Simulation summary

PBE+D3(BJ) gives ReMoSSe3 (P3m1) a unit cell volume of 111.6 Å³ and a number of formula units Z of 1.
MS2 predicts that monoclinic InGa<sub>2</sub>Al<sub>2</sub>B<sub>3</sub>P<sub>8</sub> (P2) has a unit cell volume (16 atoms) of 275.3 Å³ and a volume per atom of 17.21 Å³.
rev-vdW-DF2 gives tetragonal Pt<sub>2</sub>AgCu (P4mm) a cell volume V (Z = 1) of 60.23 Å³.
DFT-r2SCAN gives rhombohedral InGa<sub>4</sub>P<sub>3</sub>Sb<sub>2</sub> (R3m) a unit-cell volume (hexagonal axes) of 741.1 Å³ and a number of atoms in the cell of 30.
MACE-MPA-0+D3(BJ) (machine-learned potential) gives orthorhombic Hf<sub>2</sub>TiN<sub>2</sub>O<sub>3</sub> (Amm2) a unit cell volume (32 atoms) of 422.8 Å³.
DFT-r2SCAN gives tetragonal SrPdGe<sub>3</sub> (I4mm) a unit cell volume (10 atoms) of 206.5 Å³.
DFT-r2SCAN predicts that monoclinic Bi<sub>7</sub>O<sub>5</sub>F<sub>11</sub> (C2) has a unit cell volume of 684.9 Å³, a number of atoms in the cell of 46 and a volume per atom of 14.89 Å³.
DFT-r2SCAN predicts that rhombohedral Y<sub>4</sub>N<sub>3</sub>S (R-3m) has a cell volume (hexagonal axes, 24 atoms) of 387.8 Å³.
DFT-PBEsol predicts that orthorhombic PtSn<sub>4</sub> (Ccce) has a conventional cell volume of 468.8 Å³ and a number of atoms in the cell of 20.
SevenNet-l3i5 (machine-learned potential) predicts that BiMoN3 (Cmcm) has a volume of the unit cell of 305.5 Å³ and a number of atoms in the cell of 20.
DFT-r2SCAN predicts that cubic ScMgNiIn (F-43m) has a volume of the conventional unit cell of 276.2 Å³ and a number of atoms in the cell of 16.
r2SCAN+rVV10 gives TcHBrCl6 (P1) a unit cell volume of 235.1 Å³, a number of formula units Z of 1 and a volume per atom of 26.12 Å³.
optB88-vdW predicts that tetragonal Cu<sub>2</sub>CdSnO<sub>4</sub> (I4mm) has a volume of the unit cell (Z = 2) of 202.3 Å³.
DFT-HSE06 gives Mo2O3 (R-3c) a cell volume (hexagonal axes, Z = 6) of 307.2 Å³.
r2SCAN+rVV10 gives Sn2O3 (R-3) a cell volume (hexagonal axes, 30 atoms) of 502.7 Å³.
PET-OMAD-S (machine-learned potential) predicts that δ-niobium mononitride has a volume of the unit cell of 83.99 Å³, a number of atoms in the cell of 8 and a volume per atom of 10.50 Å³.